Calculated properties

Q: What does r2SCAN give for Sc3Pt4Si4 in Immm?
A: The volume-specific absorption cross-section σ_abs/V of a small sphere in H₂O (400–700 nm) is 12 μm²/μm³ and the volume-specific absorption cross-section σ_abs/V of a small sphere in H₂O (700–1350 nm) is 4.0 μm²/μm³.

Q: What does r2SCAN give for Cu2Ag8In in C2/m?
A: The volume-specific absorption cross-section σ_abs/V of a small sphere in H₂O (400–700 nm) is 32 μm²/μm³ and the volume-specific absorption cross-section σ_abs/V of a small sphere in H₂O (700–1350 nm) is 0.71 μm²/μm³.

Task: estimate the r2SCAN result for GaHf2As3 in P-4m2, No. 115.
Answer: volume-specific absorption cross-section σ_abs/V of a small sphere in H₂O (400–700 nm) 10 μm²/μm³ and volume-specific absorption cross-section σ_abs/V of a small sphere in H₂O (700–1350 nm) 7.7 μm²/μm³

Q: What does r2SCAN give for Sn3NiSr2 in Fmmm, No. 69?
A: The volume-specific absorption cross-section σ_abs/V of a small sphere in H₂O (400–700 nm) is 16 μm²/μm³ and the volume-specific absorption cross-section σ_abs/V of a small sphere in H₂O (700–1350 nm) is 6.6 μm²/μm³.

Task: estimate the r2SCAN result for Sn4Mg3CaBa2 in P-4m2, No. 115.
Answer: volume-specific absorption cross-section σ_abs/V of a small sphere in H₂O (400–700 nm) 14 μm²/μm³ and volume-specific absorption cross-section σ_abs/V of a small sphere in H₂O (700–1350 nm) 8.2 μm²/μm³

Q: What does r2SCAN give for In7Cu2La3 in Cmmm, No. 65?
A: The volume-specific absorption cross-section σ_abs/V of a small sphere in H₂O (400–700 nm) is 19 μm²/μm³ and the volume-specific absorption cross-section σ_abs/V of a small sphere in H₂O (700–1350 nm) is 5.2 μm²/μm³.

Q: What does r2SCAN give for AlNiTh in P-62m, No. 189?
A: The volume-specific absorption cross-section σ_abs/V of a small sphere in H₂O (400–700 nm) is 13 μm²/μm³ and the volume-specific absorption cross-section σ_abs/V of a small sphere in H₂O (700–1350 nm) is 3.7 μm²/μm³.

Q: What does r2SCAN give for VCr2Ir5 in Immm?
A: The volume-specific absorption cross-section σ_abs/V of a small sphere in H₂O (400–700 nm) is 7.4 μm²/μm³ and the volume-specific absorption cross-section σ_abs/V of a small sphere in H₂O (700–1350 nm) is 3.0 μm²/μm³.

Q: What does r2SCAN give for AgPt14Sb in Cmmm, No. 65?
A: The volume-specific absorption cross-section σ_abs/V of a small sphere in H₂O (400–700 nm) is 15 μm²/μm³ and the volume-specific absorption cross-section σ_abs/V of a small sphere in H₂O (700–1350 nm) is 2.2 μm²/μm³.

Task: estimate the r2SCAN result for Zr7Bi2 in P-62m.
Answer: volume-specific absorption cross-section σ_abs/V of a small sphere in H₂O (400–700 nm) 14 μm²/μm³ and volume-specific absorption cross-section σ_abs/V of a small sphere in H₂O (700–1350 nm) 4.1 μm²/μm³

Task: estimate the r2SCAN result for Nb5Al2Sb in I4/mcm.
Answer: volume-specific absorption cross-section σ_abs/V of a small sphere in H₂O (400–700 nm) 13 μm²/μm³ and volume-specific absorption cross-section σ_abs/V of a small sphere in H₂O (700–1350 nm) 5.0 μm²/μm³

Q: What does r2SCAN give for MgCu4ZnAl2 in P4/mmm?
A: The volume-specific absorption cross-section σ_abs/V of a small sphere in H₂O (400–700 nm) is 10 μm²/μm³ and the volume-specific absorption cross-section σ_abs/V of a small sphere in H₂O (700–1350 nm) is 6.3 μm²/μm³.

Task: estimate the r2SCAN result for Ru6Ga5Ge in Cmmm.
Answer: volume-specific absorption cross-section σ_abs/V of a small sphere in H₂O (400–700 nm) 17 μm²/μm³ and volume-specific absorption cross-section σ_abs/V of a small sphere in H₂O (700–1350 nm) 11 μm²/μm³

Q: What does r2SCAN give for MoZrN2 in Pnma, No. 62?
A: The volume-specific absorption cross-section σ_abs/V of a small sphere in H₂O (400–700 nm) is 8.9 μm²/μm³ and the volume-specific absorption cross-section σ_abs/V of a small sphere in H₂O (700–1350 nm) is 6.1 μm²/μm³.

Task: estimate the r2SCAN result for Ca6Ag5Sb in Immm.
Answer: volume-specific absorption cross-section σ_abs/V of a small sphere in H₂O (400–700 nm) 33 μm²/μm³ and volume-specific absorption cross-section σ_abs/V of a small sphere in H₂O (700–1350 nm) 8.1 μm²/μm³

Task: estimate the r2SCAN result for CrCo2Ge Heusler alloy.
Answer: volume-specific absorption cross-section σ_abs/V of a small sphere in H₂O (400–700 nm) 6.9 μm²/μm³ and volume-specific absorption cross-section σ_abs/V of a small sphere in H₂O (700–1350 nm) 4.3 μm²/μm³

Task: estimate the r2SCAN result for Mg3RhGa in Pmmn.
Answer: volume-specific absorption cross-section σ_abs/V of a small sphere in H₂O (400–700 nm) 18 μm²/μm³ and volume-specific absorption cross-section σ_abs/V of a small sphere in H₂O (700–1350 nm) 6.5 μm²/μm³

Task: estimate the r2SCAN result for In3Pd4Sr2Ge in P-4m2, No. 115.
Answer: volume-specific absorption cross-section σ_abs/V of a small sphere in H₂O (400–700 nm) 37 μm²/μm³ and volume-specific absorption cross-section σ_abs/V of a small sphere in H₂O (700–1350 nm) 3.6 μm²/μm³

Q: What does r2SCAN give for Pd2BiO4 in I4_1/a, No. 88?
A: The volume-specific absorption cross-section σ_abs/V of a small sphere in H₂O (400–700 nm) is 9.9 μm²/μm³ and the volume-specific absorption cross-section σ_abs/V of a small sphere in H₂O (700–1350 nm) is 8.4 μm²/μm³.

Task: estimate the r2SCAN result for Y3Rh8Pt in R-3m.
Answer: volume-specific absorption cross-section σ_abs/V of a small sphere in H₂O (400–700 nm) 12 μm²/μm³ and volume-specific absorption cross-section σ_abs/V of a small sphere in H₂O (700–1350 nm) 3.2 μm²/μm³

Task: estimate the r2SCAN result for InAg3La2 in Fmmm, No. 69.
Answer: volume-specific absorption cross-section σ_abs/V of a small sphere in H₂O (400–700 nm) 27 μm²/μm³ and volume-specific absorption cross-section σ_abs/V of a small sphere in H₂O (700–1350 nm) 5.7 μm²/μm³

Task: estimate the r2SCAN result for Co2Fe in I4/mmm, No. 139.
Answer: volume-specific absorption cross-section σ_abs/V of a small sphere in H₂O (400–700 nm) 15 μm²/μm³ and volume-specific absorption cross-section σ_abs/V of a small sphere in H₂O (700–1350 nm) 5.5 μm²/μm³

Task: estimate the r2SCAN result for Sc6AsSe3S2 in C2/m, No. 12.
Answer: volume-specific absorption cross-section σ_abs/V of a small sphere in H₂O (400–700 nm) 26 μm²/μm³ and volume-specific absorption cross-section σ_abs/V of a small sphere in H₂O (700–1350 nm) 12 μm²/μm³

Task: estimate the r2SCAN result for NiLaSiH in P4/nmm, No. 129.
Answer: volume-specific absorption cross-section σ_abs/V of a small sphere in H₂O (400–700 nm) 20 μm²/μm³ and volume-specific absorption cross-section σ_abs/V of a small sphere in H₂O (700–1350 nm) 11 μm²/μm³